DFT results

Ga2MgCa2 (space group C2/m) was studied in r²SCAN, where its ħω_p (intraband, unscreened) equals 3.70 eV, its lowest bare plasma energy over all polarisations equals 3.15 eV, its energy of the lowest-lying plasmon equals 11.97 eV, its plasmonic figure of merit −ε′/ε″ at 633 nm equals 0.49, its solar-weighted absorptance of an optically thick sample equals 40 % and its daylight transmittance of a 10 nm film equals 31 %.

SrZnGe (space group P63/mmc) was studied in r²SCAN, where its ħω_p (intraband, unscreened) equals 2.21 eV, its lowest bare plasma energy over all polarisations equals 1.47 eV, its energy of the lowest-lying plasmon equals 11.97 eV, its solar-weighted absorptance of an optically thick sample equals 57 %, its daylight transmittance of a 10 nm film equals 24 % and its hyperbolic bandwidth equals 0.00 eV.

Ag16Ca6N (space group Im-3m) was studied in r²SCAN, where its ħω_p (intraband, unscreened) equals 3.29 eV, its energy of the lowest-lying plasmon equals 8.26 eV, its plasmonic figure of merit −ε′/ε″ at 633 nm equals 1.5, its solar-weighted absorptance of an optically thick sample equals 27 %, its daylight transmittance of a 10 nm film equals 43 % and its mean ε2 over 800–2500 nm (interband only, no Drude term) equals 40.

Sn2Ga4RhLa2 (space group I4/mmm) was studied in r²SCAN, where its ħω_p (intraband, unscreened) equals 4.01 eV, its lowest bare plasma energy over all polarisations equals 3.79 eV, its energy of the lowest-lying plasmon equals 13.70 eV, its solar-weighted absorptance of an optically thick sample equals 41 %, its daylight transmittance of a 10 nm film equals 20 % and its hyperbolic bandwidth equals 0.00 eV.